Computed values

rhombohedral calcium hafnium oxide (CaHfO3) (R-3), electrons
functional: HSE06 + SOC
peak thermoelectric power factor per relaxation time at room temperature: 18 ×10¹⁰ W/(m K² s)
peak thermoelectric power factor per relaxation time at 600 K: 39 ×10¹⁰ W/(m K² s)
peak thermoelectric power factor per relaxation time at 900 K: 56 ×10¹⁰ W/(m K² s)

triclinic SrCaBiCmO6 (P-1)
functional: r²SCAN
average net Bader charge per Sr atom: 1.61 e
average net Bader charge per Ca atom: 1.61 e
average net Bader charge per Bi atom: 2.55 e
average QTAIM charge on Cm: 2.10 e
average net Bader charge per O atom: -1.31 e

monoclinic MgMnGe2O6 (C2/c)
functional: r2SCAN+U shifted to the HSE06 gap
index of refraction at 5° to the b-axis for a wavelength of 589 nm: 1.83
index of refraction at 33° to the a-axis for a wavelength of 589 nm: 1.83
principal refractive index at 589 nm (axis inclined 45° to c): 1.86

monoclinic La2Co2Ga2C (lanthanum cobalt gallium carbide) (C2/m), (100) surface plane, terminated by half a plane of C over La
functional: r²SCAN
Δz of surface C (positive away from the slab center): -1.11 Å